- Dy2S3 (space group Pnma), at 600 K: r²SCAN lattice thermal conductivity (a) 1.1 W/(m K), lattice thermal conductivity (b) 1.9 W/(m K), lattice thermal conductivity (c) 0.97 W/(m K)
- Sr3Cu2Zn2As4 (space group P-3m1), at 300 K: r²SCAN lattice thermal conductivity 4.2 W/(m K), isotopically pure lattice thermal conductivity 4.2 W/(m K), lattice thermal conductivity in 100 nm grains 2.9 W/(m K), lattice thermal diffusivity 2.4 mm²/s, isochoric heat capacity 1.78 MJ/(m³ K), heat capacity weighted anharmonic linewidth percent of frequency 1.6
- quartz-type gallium orthoarsenate, 600 K: r²SCAN lattice thermal conductivity 2.0 W/(m K), isotopically pure lattice thermal conductivity 2.0 W/(m K), lattice thermal conductivity in 100 nm grains 1.7 W/(m K), lattice thermal diffusivity 0.73 mm²/s, isochoric heat capacity 2.69 MJ/(m³ K), heat capacity weighted anharmonic linewidth percent of frequency 5.6
- PtSe2 (platinum diselenide) (space group R-3m), 600 K: r2SCAN+rVV10 lattice thermal conductivity 27 W/(m K), isotopically pure lattice thermal conductivity 27 W/(m K), lattice thermal conductivity in 100 nm grains 14 W/(m K), lattice thermal diffusivity 15 mm²/s, isochoric heat capacity 1.80 MJ/(m³ K), heat capacity weighted anharmonic linewidth percent of frequency 0.72
- KZnP (space group P63/mmc), 600 K: r²SCAN lattice thermal conductivity 2.7 W/(m K), isotopically pure lattice thermal conductivity 2.7 W/(m K), lattice thermal conductivity in 100 nm grains 2.3 W/(m K), lattice thermal diffusivity 1.6 mm²/s, isochoric heat capacity 1.68 MJ/(m³ K), heat capacity weighted anharmonic linewidth percent of frequency 2.6
- Ba2Zn2As3 (space group C2/m), 300 K: r2SCAN+rVV10 lattice thermal conductivity 1.8 W/(m K), isotopically pure lattice thermal conductivity 1.8 W/(m K), lattice thermal conductivity in 100 nm grains 1.4 W/(m K), lattice thermal diffusivity 1.2 mm²/s, isochoric heat capacity 1.53 MJ/(m³ K), heat capacity weighted anharmonic linewidth percent of frequency 2.7
- BaNb2O6 (space group Pbam), at 300 K: r²SCAN lattice thermal conductivity 3.6 W/(m K), isotopically pure lattice thermal conductivity 3.6 W/(m K), lattice thermal conductivity in 100 nm grains 3.2 W/(m K), lattice thermal diffusivity 1.6 mm²/s, isochoric heat capacity 2.32 MJ/(m³ K), heat capacity weighted anharmonic linewidth percent of frequency 3.9
- K2AgSb (space group Cmcm), 300 K: r2SCAN+rVV10 lattice thermal conductivity 1.1 W/(m K), isotopically pure lattice thermal conductivity 1.1 W/(m K), lattice thermal conductivity in 100 nm grains 0.83 W/(m K), lattice thermal diffusivity 0.89 mm²/s, isochoric heat capacity 1.22 MJ/(m³ K), heat capacity weighted anharmonic linewidth percent of frequency 4.5
- BeZnSi2As4 (space group I-4), at 600 K: r²SCAN lattice thermal conductivity (a) 18 W/(m K), lattice thermal conductivity (b) 18 W/(m K), lattice thermal conductivity (c) 16 W/(m K)
- Sr2BiGaSe5 (space group Cmc21), at 300 K: r2SCAN+rVV10 lattice thermal conductivity (a) 2.3 W/(m K), lattice thermal conductivity (b) 0.76 W/(m K), lattice thermal conductivity (c) 0.95 W/(m K)
- CuSb3(PO4)6 (space group R3), 600 K: r²SCAN lattice thermal conductivity (a) 1.3 W/(m K), lattice thermal conductivity (b) 1.3 W/(m K), lattice thermal conductivity (c) 1.3 W/(m K)
- ZnCoF6 (space group R-3), 600 K: r2SCAN+U lattice thermal conductivity 2.8 W/(m K), isotopically pure lattice thermal conductivity 2.8 W/(m K), lattice thermal conductivity in 100 nm grains 2.4 W/(m K), lattice thermal diffusivity 0.81 mm²/s, isochoric heat capacity 3.47 MJ/(m³ K), heat capacity weighted anharmonic linewidth percent of frequency 6.9
- InAlS3 (space group Cmc21), 300 K: r2SCAN+rVV10 lattice thermal conductivity (a) 8.1 W/(m K), lattice thermal conductivity (b) 1.4 W/(m K), lattice thermal conductivity (c) 7.1 W/(m K)
- CuFeAlO4 (space group P4122), 300 K: r2SCAN+U lattice thermal conductivity (a) 3.8 W/(m K), lattice thermal conductivity (b) 3.8 W/(m K), lattice thermal conductivity (c) 4.1 W/(m K)
- MgZr4O9 (space group C2/m), 600 K: r²SCAN lattice thermal conductivity 3.6 W/(m K), isotopically pure lattice thermal conductivity 3.6 W/(m K), lattice thermal conductivity in 100 nm grains 3.2 W/(m K), lattice thermal diffusivity 1.1 mm²/s, isochoric heat capacity 3.24 MJ/(m³ K), heat capacity weighted anharmonic linewidth percent of frequency 5.7
- Y6MoO12 (space group R-3), 300 K: r²SCAN lattice thermal conductivity 3.7 W/(m K), isotopically pure lattice thermal conductivity 3.7 W/(m K), lattice thermal conductivity in 100 nm grains 2.7 W/(m K), lattice thermal diffusivity 1.5 mm²/s, isochoric heat capacity 2.43 MJ/(m³ K), heat capacity weighted anharmonic linewidth percent of frequency 2.9
- MgCoTeO6 (space group P-31c), 600 K: r2SCAN+U lattice thermal conductivity 3.9 W/(m K), isotopically pure lattice thermal conductivity 3.9 W/(m K), lattice thermal conductivity in 100 nm grains 3.2 W/(m K), lattice thermal diffusivity 1.1 mm²/s, isochoric heat capacity 3.57 MJ/(m³ K), heat capacity weighted anharmonic linewidth percent of frequency 3.4
- NiAs-type MgSe (space group P63/mmc), at 600 K: r²SCAN lattice thermal conductivity (a) 2.1 W/(m K), lattice thermal conductivity (b) 2.1 W/(m K), lattice thermal conductivity (c) 3.0 W/(m K)
- Dy2SnS5 (space group Pbam), 300 K: r²SCAN lattice thermal conductivity 3.6 W/(m K), isotopically pure lattice thermal conductivity 3.6 W/(m K), lattice thermal conductivity in 100 nm grains 2.4 W/(m K), lattice thermal diffusivity 2.0 mm²/s, isochoric heat capacity 1.83 MJ/(m³ K), heat capacity weighted anharmonic linewidth percent of frequency 1.9
- D019 WCo3 (space group P63/mmc), 300 K: r²SCAN (remark: metallic, and in good metals electrons carry most of the heat; the lattice part leaves out scattering by electrons, so may be too high) lattice thermal conductivity 19 W/(m K), isotopically pure lattice thermal conductivity 19 W/(m K), lattice thermal conductivity in 100 nm grains 13 W/(m K), lattice thermal diffusivity 5.7 mm²/s, isochoric heat capacity 3.30 MJ/(m³ K), heat capacity weighted anharmonic linewidth percent of frequency 0.40
- Ba3Bi(BO3)3 (space group R-3), at 300 K: r²SCAN lattice thermal conductivity 0.98 W/(m K), isotopically pure lattice thermal conductivity 0.99 W/(m K), lattice thermal conductivity in 100 nm grains 0.91 W/(m K), lattice thermal diffusivity 0.49 mm²/s, isochoric heat capacity 2.01 MJ/(m³ K), heat capacity weighted anharmonic linewidth percent of frequency 7.2
- ScPS4 (space group P-1), at 300 K: r2SCAN+rVV10 lattice thermal conductivity (a) 5.5 W/(m K), lattice thermal conductivity (b) 3.6 W/(m K), lattice thermal conductivity (c) 1.2 W/(m K)
- V2O3F (space group Imma), at 600 K: r2SCAN+U lattice thermal conductivity 7.4 W/(m K), isotopically pure lattice thermal conductivity 7.4 W/(m K), lattice thermal conductivity in 100 nm grains 6.0 W/(m K), lattice thermal diffusivity 2.0 mm²/s, isochoric heat capacity 3.65 MJ/(m³ K), heat capacity weighted anharmonic linewidth percent of frequency 2.6
- WGe2 (tungsten digermanide) (space group Pnma), 600 K: r²SCAN (remark: metallic, and in good metals electrons carry most of the heat; by r2SCAN, their part is 20 W/(m K) at 300 K; the lattice part leaves out scattering by electrons, so may be too high) lattice thermal conductivity (a) 7.0 W/(m K), lattice thermal conductivity (b) 10 W/(m K), lattice thermal conductivity (c) 8.2 W/(m K)
- Li5ReN4 (space group Pmmn), 300 K: r²SCAN lattice thermal conductivity (a) 9.1 W/(m K), lattice thermal conductivity (b) 7.8 W/(m K), lattice thermal conductivity (c) 8.4 W/(m K)
- B-type aluminum metaphosphate (space group P21/c), 300 K: r²SCAN lattice thermal conductivity 3.3 W/(m K), isotopically pure lattice thermal conductivity 3.3 W/(m K), lattice thermal conductivity in 100 nm grains 2.5 W/(m K), lattice thermal diffusivity 1.9 mm²/s, isochoric heat capacity 1.75 MJ/(m³ K), heat capacity weighted anharmonic linewidth percent of frequency 1.9
- ZrGeTe4 (space group Cmc21), 600 K: r2SCAN+rVV10 lattice thermal conductivity 1.8 W/(m K), isotopically pure lattice thermal conductivity 1.8 W/(m K), lattice thermal conductivity in 100 nm grains 1.3 W/(m K), lattice thermal diffusivity 1.3 mm²/s, isochoric heat capacity 1.37 MJ/(m³ K), heat capacity weighted anharmonic linewidth percent of frequency 3.0
- Mg3V2O8 (space group R-3m), at 600 K: r²SCAN lattice thermal conductivity (a) 4.5 W/(m K), lattice thermal conductivity (b) 4.5 W/(m K), lattice thermal conductivity (c) 5.0 W/(m K)
- Sr2TaN3 (space group C2/c), 300 K: r²SCAN lattice thermal conductivity 2.2 W/(m K), isotopically pure lattice thermal conductivity 2.2 W/(m K), lattice thermal conductivity in 100 nm grains 1.8 W/(m K), lattice thermal diffusivity 1.2 mm²/s, isochoric heat capacity 1.90 MJ/(m³ K), heat capacity weighted anharmonic linewidth percent of frequency 2.7
- spinel ZFO, 300 K: r2SCAN+U lattice thermal conductivity 20 W/(m K), isotopically pure lattice thermal conductivity 20 W/(m K), lattice thermal conductivity in 100 nm grains 8.3 W/(m K), lattice thermal diffusivity 6.6 mm²/s, isochoric heat capacity 2.99 MJ/(m³ K), heat capacity weighted anharmonic linewidth percent of frequency 1.9; vs experiment: thermal conductivity = 0.0406 W/(cm K) (ceramic, 293 K, sintered at 1300 C)
- Cd4ZnO5 (space group R3m), 300 K: r²SCAN lattice thermal conductivity 6.7 W/(m K), isotopically pure lattice thermal conductivity 6.8 W/(m K), lattice thermal conductivity in 100 nm grains 5.1 W/(m K), lattice thermal diffusivity 2.9 mm²/s, isochoric heat capacity 2.28 MJ/(m³ K), heat capacity weighted anharmonic linewidth percent of frequency 2.3
- Mg3CdS4 (space group P-43m), 600 K: r²SCAN lattice thermal conductivity 5.7 W/(m K), isotopically pure lattice thermal conductivity 5.8 W/(m K), lattice thermal conductivity in 100 nm grains 3.6 W/(m K), lattice thermal diffusivity 3.3 mm²/s, isochoric heat capacity 1.72 MJ/(m³ K), heat capacity weighted anharmonic linewidth percent of frequency 2.4